Computed values

DFT (PBEsol) run on Fe2CoPd in P4/mmm (remark: another spin order may be lower) finished: total magnetic moment = 7.62 μB per formula unit
r2SCAN+rVV10 run on beta-cadmium oxalate finished: magnetic moment = 0.00 μB per formula unit
DFT (r2SCAN) run on FeInO3 in R3m finished: magnetic moment per formula unit = 0.00 μB
DFT (r2SCAN) run on NbV in Pm-3m finished: magnetic moment = 0.00 μB/formula unit